When orthorhombic molybdenum niobium sulfide MoNbS4 [No. 51] is calculated with HISS (remark: doubtful: it includes the strain energy of another functional's geometry), the ΔE vs. Pmmn order is 0.868 meV/atom.